HSE06 hybrid DFT run on F as an interstitial at the interface of Si on Si0.75Ge0.25(001), 1.66×10¹⁴ per cm² (remark: the alloy is an ordered stand-in) finished: impurity segregation energy (interface minus bulk Si0.75Ge0.25) = -0.07 eV, E_seg (from bulk Si) = -0.02 eV, energy of transfer from bulk Si0.75Ge0.25 to bulk silicon = -0.06 eV
HSE06 hybrid DFT run on Sb substituting for Ge at the NiGe(010)/Ge(001) interface, 2D concentration of 1.55×10¹⁴ atoms per cm² (remark: the reference site may not be converged; a lone dopant may differ; an idealized interface; the same calculation in r2SCAN failed its lab check) finished: E_seg (from bulk Ge) = -0.99 eV, impurity segregation energy (interface minus bulk NiGe) = -0.40 eV, partitioning energy (bulk NiGe minus bulk Ge) = -0.58 eV
r2SCAN meta-GGA run on Ge substituting for Si at the PtSi(110)/Si(111) interface, 2D concentration of 1.3×10¹⁴ atoms per cm² (remark: an idealized interface; this method failed its lab check) finished: E_seg (from bulk Si) = -0.06 eV, impurity segregation energy (interface minus bulk PtSi) = -0.50 eV, partitioning energy (bulk PtSi minus bulk Si) = 0.44 eV, change in n-type Schottky barrier height (doped − undoped) = -0.01 eV
r2SCAN meta-GGA run on interfacial Al impurity on an silicon lattice site, TiN(111) on 4H-SiC(0001), 2D concentration of 0.76×10¹⁴ atoms per cm² (remark: the reference site may not be converged; an idealized interface; this method failed its lab check on Si and Ge) finished: segregation energy E_seg referenced to 4H-SiC bulk (negative = favors interface) = -0.51 eV
HSE06 hybrid DFT run on F_i at the TiSi(001)/Si(111) interface, 2D concentration of 1.95×10¹⁴ atoms per cm² (remark: another sort of site lies lower; the contact is strongly strained; an idealized interface; the same calculation in r2SCAN failed its lab check) finished: E_seg (from bulk Si) = -0.77 eV, impurity segregation energy (interface minus bulk TiSi) = -1.15 eV, partitioning energy (bulk TiSi minus bulk Si) = 0.38 eV
r2SCAN meta-GGA run on Si0.5Ge0.5/Si(111) heterostructure with an interfacial Ge or Si atom replaced by Sb, 2D concentration of 0.65×10¹⁴ atoms per cm² (remark: the alloy is an ordered stand-in) finished: E_seg (from bulk Si) = 0.02 eV, impurity segregation energy (interface minus bulk Si0.5Ge0.5) = -0.05 eV
r2SCAN meta-GGA run on O_i at the WSi2(110)/Si(111) interface, 2D concentration of 0.49×10¹⁴ atoms per cm² (remark: another sort of site lies lower; the contact is strongly strained; an idealized interface; this method failed its lab check) finished: E_seg (from bulk Si) = -0.76 eV, impurity segregation energy (interface minus bulk WSi2) = -5.29 eV
r2SCAN meta-GGA run on Ge/Si0.25Ge0.75(001) heterojunction with an interfacial Ge or Si atom replaced by Se, 2D concentration of 1.59×10¹⁴ atoms per cm² (remark: the alloy is an ordered stand-in) finished: impurity segregation energy (interface minus bulk Si0.25Ge0.75) = -0.06 eV, E_seg (from bulk Ge) = -0.11 eV, energy of transfer from bulk Si0.25Ge0.75 to bulk germanium = 0.05 eV
r2SCAN meta-GGA run on chlorine at an interfacial interstitial position in the TiN(001)/Si(001) contact, 2D concentration of 0.67×10¹⁴ atoms per cm² (remark: the contact is strongly strained; an idealized interface; this method failed its lab check) finished: E_seg (from bulk Si) = -3.20 eV, impurity segregation energy (interface minus bulk TiN) = -10.28 eV
HSE06 hybrid DFT run on germanium replacing silicon at the interface between type-B CoSi2(111) and Si(111), 2D concentration of 1.95×10¹⁴ atoms per cm² (remark: the contact is strongly strained; an idealized interface; the same calculation in r2SCAN failed its lab check) finished: E_seg (from bulk Si) = -0.05 eV, impurity segregation energy (interface minus bulk CoSi2) = -0.61 eV, partitioning energy (bulk CoSi2 minus bulk Si) = 0.56 eV
r2SCAN meta-GGA run on C49-TiSi2(131)/Si(111) interface with Al substituted for Si, 2D concentration of 0.65×10¹⁴ atoms per cm² (remark: an idealized interface; this method failed its lab check) finished: E_seg (from bulk Si) = -1.26 eV, interface segregation energy relative to bulk C49-TiSi2 = -0.14 eV, change in n-type Schottky barrier height (doped − undoped) = -0.04 eV